First-principles data

[PBEsol+DMFT] Ni6CrSb (space group P4/mmm, no. 123), Fe on the Ni site (next to 2 Cr, 8 Ni and 2 Sb), 1 of 24 replaced: largest long-lived d-shell local moment in the paramagnetic state = 3.130 μB, maximum short-time (τ = 0) d-shell moment = 3.484 μB
[PBEsol+DMFT] V3Ti (space group Fm-3m, no. 225): largest long-lived d-shell local moment in the paramagnetic state = 0.583 μB, maximum short-time (τ = 0) d-shell moment = 2.024 μB
[PBEsol+DMFT] Nb2HfN (space group Cmc2_1, no. 36): largest long-lived d-shell local moment in the paramagnetic state = 0.147 μB, maximum short-time (τ = 0) d-shell moment = 1.739 μB, quasiparticle mass enhancement factor m*/mb = 1.092
[PBEsol+DMFT] ZrRhPtAu (space group Pmmm): largest long-lived d-shell local moment in the paramagnetic state = 0.000 μB, maximum short-time (τ = 0) d-shell moment = 1.190 μB, quasiparticle mass enhancement factor m*/mb = 1.016
[PBEsol+DMFT] CoCu4Ru3 (space group Amm2, no. 38), at the lattice parameters of Ru3Rh4Co: largest long-lived d-shell local moment in the paramagnetic state = 1.091 μB, maximum short-time (τ = 0) d-shell moment = 1.764 μB, quasiparticle mass enhancement factor m*/mb = 1.800
[PBEsol+DMFT] RhRb2CsO4 (space group I-4m2, no. 119), uniaxially strained by -3% along [001], zero transverse strain: largest long-lived d-shell local moment in the paramagnetic state = 0.762 μB, maximum short-time (τ = 0) d-shell moment = 1.558 μB, quasiparticle mass enhancement factor m*/mb = 1.540
[PBEsol+DMFT] Ti2ZrScSb2 (space group I4mm, no. 107): largest long-lived d-shell local moment in the paramagnetic state = 0.376 μB, maximum short-time (τ = 0) d-shell moment = 1.697 μB, quasiparticle mass enhancement factor m*/mb = 1.292
[PBEsol+DMFT] V4C2AsSe (space group P-6m2), on the lattice of Ti4C2AsSe: largest long-lived d-shell local moment in the paramagnetic state = 0.391 μB, maximum short-time (τ = 0) d-shell moment = 1.864 μB, quasiparticle mass enhancement factor m*/mb = 1.356
[PBEsol+DMFT] Co2NbHf3 (space group P4/mmm, no. 123): largest long-lived d-shell local moment in the paramagnetic state = 0.266 μB, maximum short-time (τ = 0) d-shell moment = 1.756 μB, quasiparticle mass enhancement factor m*/mb = 1.258
[PBEsol+DMFT] palladium sulfide (space group P4_2/mmc, no. 131): largest long-lived d-shell local moment in the paramagnetic state = 0.000 μB, maximum short-time (τ = 0) d-shell moment = 0.842 μB
[PBEsol+DMFT] NiTi3S6 (space group R-3, no. 148), +1.6% (0001) biaxial strain: largest long-lived d-shell local moment in the paramagnetic state = 0.321 μB, maximum short-time (τ = 0) d-shell moment = 1.499 μB, quasiparticle mass enhancement factor m*/mb = 1.479
[PBEsol+DMFT] PtFe4 (space group I4/m, no. 87): largest long-lived d-shell local moment in the paramagnetic state = 2.117 μB, maximum short-time (τ = 0) d-shell moment = 2.522 μB